Within r²SCAN with HSE06 band edges, a vacancy on the S sublattice in cubic ZrOS (remark: further charges may be stable) is found to have a zero-phonon line (ZPL) for hole capture at q = +1 of 2.15 eV, a relaxation energy E_rel (hole capture, initial charge +1) of 0.65 eV, a ⟨ħω⟩ (h⁺ capture, initial q = +1) of 42 meV, a lower-bound estimate of the Huang–Rhys parameter S for hole trapping in charge state +1 of 15.4, a classical barrier for nonradiative hole capture in charge state +1 of 0.85 eV and a peak emission energy Eem for hole capture at charge +1 (if radiative) of 1.49 eV.

N on P's site in MnP4 (Cc) (site 4a at 0.29 0.06 0.52) was studied in r²SCAN with HSE06 band edges, where its zero-phonon line (ZPL) for hole capture at q = -1 equals 1.22 eV, its relaxation energy E_rel (hole capture, initial charge -1) equals 0.37 eV, its ⟨ħω⟩ (h⁺ capture, initial q = -1) equals 37 meV, its lower-bound estimate of the Huang–Rhys parameter S for hole trapping in charge state -1 equals 10.0, its classical barrier for nonradiative hole capture in charge state -1 equals 0.49 eV and its peak emission energy Eem for hole capture at charge -1 (if radiative) equals 0.85 eV.

Within r²SCAN+rVV10 with HSE06 band edges, S vacancy in MoSeS (P-6m2) is found to have a zero-phonon line (ZPL) for hole capture at q = -1 of 0.77 eV, a relaxation energy E_rel (hole capture, initial charge -1) of 0.07 eV, a peak emission energy Eem for hole capture at charge -1 (if radiative) of 0.70 eV and a 300 K emission peak width (FWHM) for capture of a VBM hole by the -1 charge state of 0.14 eV.

A vacancy on the Sb sublattice in half-Heusler TbPtSb was studied in r²SCAN with HSE06 band edges (remark: further charges may be stable), where its zero-phonon transition energy for electron capture by the q = +1 defect equals 0.63 eV, its relaxation energy E_rel (electron capture, initial charge +1) equals 0.05 eV, its vertical emission energy for radiative electron capture by the +1 state equals 0.58 eV and its free-to-bound emission linewidth at 300 K (electron capture in charge state +1) equals 0.12 eV.

Within r²SCAN with HSE06 band edges, a Pt-on-Ba antisite defect in tetragonal BaSm2PtO5 (No. 127) is found to have a zero-phonon line (ZPL) for hole capture at q = -2 of 2.14 eV, a relaxation energy E_rel (hole capture, initial charge -2) of 0.46 eV, a ⟨ħω⟩ (h⁺ capture, initial q = -2) of 42 meV, a lower-bound estimate of the Huang–Rhys parameter S for hole trapping in charge state -2 of 10.9, a classical barrier for nonradiative hole capture in charge state -2 of 1.53 eV and a peak emission energy Eem for hole capture at charge -2 (if radiative) of 1.68 eV.

Within r²SCAN with HSE06 band edges, a vacancy on the Li sublattice in tetragonal NaLi3SiO4 (No. 88) (site (0.0, 0.39, 0.32), multiplicity 16, Wyckoff letter f) (remark: further charges may be stable) is found to have a zero-phonon transition energy for electron capture by the q = 0 defect of 4.54 eV, a relaxation energy E_rel (electron capture, initial charge 0) of 1.31 eV, a mean phonon energy ħω for electron capture at q = 0 of 79 meV, a lower-bound estimate of the Huang–Rhys parameter S for electron trapping in charge state 0 of 16.7, a classical ΔEb for nonradiative electron capture at charge 0 of 1.99 eV and a vertical emission energy for radiative electron capture by the 0 state of 3.23 eV.

A Ti substitutional on Nb in triclinic Sc11Nb3O24 (No. 1) (on the 1a site, fractional coordinates 0.1, 0.58, 0.29) was studied in r²SCAN with HSE06 band edges (remark: further charges may be stable), where its zero-phonon transition energy for electron capture by the q = 0 defect equals 3.92 eV, its relaxation energy E_rel (electron capture, initial charge 0) equals 1.08 eV, its mean phonon energy ħω for electron capture at q = 0 equals 59 meV, its lower-bound estimate of the Huang–Rhys parameter S for electron trapping in charge state 0 equals 18.4, its classical ΔEb for nonradiative electron capture at charge 0 equals 1.86 eV and its vertical emission energy for radiative electron capture by the 0 state equals 2.84 eV.

Within r²SCAN with HSE06 band edges, Cu at an interstitial site in o-HfO2 (No. 29) (remark: further charges may be stable) is found to have a zero-phonon transition energy for electron capture by the q = +2 defect of 4.12 eV, a relaxation energy E_rel (electron capture, initial charge +2) of 1.19 eV, a vertical emission energy for radiative electron capture by the +2 state of 2.94 eV and a free-to-bound emission linewidth at 300 K (electron capture in charge state +2) of 0.71 eV.

Within r²SCAN with HSE06 band edges, Co on Al's site in kyanite-type Al2GeO5 (P-1) (site 2i at 0.04 0.32 0.3) is found to have a zero-phonon transition energy for electron capture by the q = +1 defect of 4.60 eV, a relaxation energy E_rel (electron capture, initial charge +1) of 0.72 eV, a mean phonon energy ħω for electron capture at q = +1 of 90 meV, a lower-bound estimate of the Huang–Rhys parameter S for electron trapping in charge state +1 of 8.0, a classical ΔEb for nonradiative electron capture at charge +1 of 5.24 eV and a vertical emission energy for radiative electron capture by the +1 state of 3.88 eV.

Within r²SCAN with HSE06 band edges, a Pr substitutional on Na in monoclinic Na5Hf2F13 (No. 12) (on the 2a site, fractional coordinates 0, 0, 0) is found to have a zero-phonon line (ZPL) for hole capture at q = +1 of 7.07 eV, a relaxation energy E_rel (hole capture, initial charge +1) of 1.87 eV, a ⟨ħω⟩ (h⁺ capture, initial q = +1) of 42 meV, a lower-bound estimate of the Huang–Rhys parameter S for hole trapping in charge state +1 of 45.0, a classical barrier for nonradiative hole capture in charge state +1 of 3.59 eV and a peak emission energy Eem for hole capture at charge +1 (if radiative) of 5.19 eV.

Within r²SCAN with HSE06 band edges, a N substitutional on O in rhombohedral KScO2 (No. 166) is found to have a zero-phonon transition energy for electron capture by the q = 0 defect of 3.21 eV, a relaxation energy E_rel (electron capture, initial charge 0) of 1.10 eV, a mean phonon energy ħω for electron capture at q = 0 of 58 meV, a lower-bound estimate of the Huang–Rhys parameter S for electron trapping in charge state 0 of 19.1, a classical ΔEb for nonradiative electron capture at charge 0 of 1.01 eV and a vertical emission energy for radiative electron capture by the 0 state of 2.11 eV.

Within r²SCAN with HSE06 band edges, a B substitutional on In in bixbyite In2O3 (24d site (0.28, 0, 0.25)) is found to have a zero-phonon transition energy for electron capture by the q = +1 defect of 1.51 eV, a mean phonon energy ħω for electron capture at q = +1 of 49 meV and a classical ΔEb for nonradiative electron capture at charge +1 of 0.13 eV.

Within r²SCAN+rVV10 with HSE06 band edges, a C substitutional on Sb in hexagonal Ba3Sr3Sb2N2 (No. 194) (on the 2a site, fractional coordinates 0, 0, 0) is found to have a zero-phonon line (ZPL) for hole capture at q = -1 of 0.84 eV, a relaxation energy E_rel (hole capture, initial charge -1) of 0.31 eV, a ⟨ħω⟩ (h⁺ capture, initial q = -1) of 27 meV, a lower-bound estimate of the Huang–Rhys parameter S for hole trapping in charge state -1 of 11.4, a classical barrier for nonradiative hole capture in charge state -1 of 0.23 eV and a peak emission energy Eem for hole capture at charge -1 (if radiative) of 0.53 eV.

Within r²SCAN with HSE06 band edges, a Li substitutional on Mg in hexagonal RbMgF3 (Wyckoff 4f, x = 1/3, y = 2/3, z = 0.65) (remark: further charges may be stable) is found to have a zero-phonon transition energy for electron capture by the q = 0 defect of 6.17 eV, a relaxation energy E_rel (electron capture, initial charge 0) of 2.47 eV, a mean phonon energy ħω for electron capture at q = 0 of 57 meV, a lower-bound estimate of the Huang–Rhys parameter S for electron trapping in charge state 0 of 43.5, a classical ΔEb for nonradiative electron capture at charge 0 of 1.39 eV and a vertical emission energy for radiative electron capture by the 0 state of 3.70 eV.

Within r²SCAN with HSE06 band edges, a vacancy on the Ba sublattice in rocksalt BaO (No. 225) is found to have a zero-phonon transition energy for electron capture by the q = -1 defect of 2.57 eV, a relaxation energy E_rel (electron capture, initial charge -1) of 0.68 eV, a mean phonon energy ħω for electron capture at q = -1 of 35 meV, a lower-bound estimate of the Huang–Rhys parameter S for electron trapping in charge state -1 of 19.5, a classical ΔEb for nonradiative electron capture at charge -1 of 1.31 eV and a vertical emission energy for radiative electron capture by the -1 state of 1.89 eV.

Within r²SCAN with HSE06 band edges, an Al substitutional on Sn in wurtz-kesterite Li2ZnSnSe4 is found to have a zero-phonon transition energy for electron capture by the q = 0 defect of 1.98 eV, a relaxation energy E_rel (electron capture, initial charge 0) of 0.71 eV, a mean phonon energy ħω for electron capture at q = 0 of 26 meV, a lower-bound estimate of the Huang–Rhys parameter S for electron trapping in charge state 0 of 27.6, a classical ΔEb for nonradiative electron capture at charge 0 of 0.57 eV and a vertical emission energy for radiative electron capture by the 0 state of 1.27 eV.

A C substitutional on O in orthorhombic SbP5O14 (No. 62) (8d site (0.12, 0.5, 0.68)) was studied in r²SCAN with HSE06 band edges, where its zero-phonon line (ZPL) for hole capture at q = -2 equals 3.39 eV, its relaxation energy E_rel (hole capture, initial charge -2) equals 1.41 eV, its ⟨ħω⟩ (h⁺ capture, initial q = -2) equals 101 meV, its classical barrier for nonradiative hole capture in charge state -2 equals 0.70 eV, its peak emission energy Eem for hole capture at charge -2 (if radiative) equals 1.98 eV and its 300 K emission peak width (FWHM) for capture of a VBM hole by the -2 charge state equals 0.91 eV.

Within r²SCAN with HSE06 band edges, a Cl self-interstitial in hexagonal Ba5Re3O15Cl (No. 185) is found to have a zero-phonon transition energy for electron capture by the q = 0 defect of 2.16 eV, a relaxation energy E_rel (electron capture, initial charge 0) of 1.04 eV, a mean phonon energy ħω for electron capture at q = 0 of 31 meV, a lower-bound estimate of the Huang–Rhys parameter S for electron trapping in charge state 0 of 34.1, a classical ΔEb for nonradiative electron capture at charge 0 of 0.30 eV and a vertical emission energy for radiative electron capture by the 0 state of 1.11 eV.

A Sn substitutional on Sb in orthorhombic BaSbO(BO3) (No. 62) was studied in r²SCAN with HSE06 band edges (remark: further charges may be stable), where its zero-phonon transition energy for electron capture by the q = 0 defect equals 3.24 eV, its relaxation energy E_rel (electron capture, initial charge 0) equals 1.34 eV, its mean phonon energy ħω for electron capture at q = 0 equals 51 meV, its lower-bound estimate of the Huang–Rhys parameter S for electron trapping in charge state 0 equals 26.2, its classical ΔEb for nonradiative electron capture at charge 0 equals 0.67 eV and its vertical emission energy for radiative electron capture by the 0 state equals 1.90 eV.

A vacancy on the Zr sublattice in 1T-ZrSe2 was studied in r²SCAN+rVV10 with HSE06 band edges, where its zero-phonon transition energy for electron capture by the q = -1 defect equals 0.59 eV, its relaxation energy E_rel (electron capture, initial charge -1) equals 0.19 eV, its vertical emission energy for radiative electron capture by the -1 state equals 0.40 eV and its free-to-bound emission linewidth at 300 K (electron capture in charge state -1) equals 0.23 eV.

A Cr substitutional on Mg in rhombohedral MgCdTe2 (No. 160) was studied in r²SCAN+rVV10 with HSE06 band edges, where its zero-phonon line (ZPL) for hole capture at q = -1 equals 1.59 eV, its relaxation energy E_rel (hole capture, initial charge -1) equals 0.17 eV, its ⟨ħω⟩ (h⁺ capture, initial q = -1) equals 21 meV, its lower-bound estimate of the Huang–Rhys parameter S for hole trapping in charge state -1 equals 7.9, its classical barrier for nonradiative hole capture in charge state -1 equals 3.06 eV and its peak emission energy Eem for hole capture at charge -1 (if radiative) equals 1.42 eV.

A Fe substitutional on Mg in cubic MgCd7Te8 (No. 216) was studied in r²SCAN+rVV10 with HSE06 band edges, where its zero-phonon transition energy for electron capture by the q = +1 defect equals 1.28 eV, its relaxation energy E_rel (electron capture, initial charge +1) equals 0.14 eV, its mean phonon energy ħω for electron capture at q = +1 equals 17 meV, its lower-bound estimate of the Huang–Rhys parameter S for electron trapping in charge state +1 equals 8.3, its classical ΔEb for nonradiative electron capture at charge +1 equals 2.29 eV and its vertical emission energy for radiative electron capture by the +1 state equals 1.14 eV.

Within r²SCAN with HSE06 band edges, a N substitutional on O in orthorhombic MgScGaO4 (No. 74) (atomic position 8i: 0.24, 0.25, 0.0) is found to have a zero-phonon transition energy for electron capture by the q = 0 defect of 2.51 eV, a mean phonon energy ħω for electron capture at q = 0 of 63 meV and a vertical emission energy for radiative electron capture by the 0 state of 1.46 eV.

A Se substitutional on P in hexagonal SrCaP2 (No. 189) (Wyckoff site 4h, x = 1/3, y = 2/3, z = 0.31) was studied in r²SCAN+rVV10 with HSE06 band edges, where its zero-phonon transition energy for electron capture by the q = 0 defect equals 0.67 eV, its relaxation energy E_rel (electron capture, initial charge 0) equals 0.58 eV, its mean phonon energy ħω for electron capture at q = 0 equals 29 meV, its lower-bound estimate of the Huang–Rhys parameter S for electron trapping in charge state 0 equals 20.1 and its classical ΔEb for nonradiative electron capture at charge 0 equals 0.00 eV.